Hf2TaC3 (Pnma), F_{i}; r2SCAN; change of the cell's net moment with one F atom added: 0.00 μB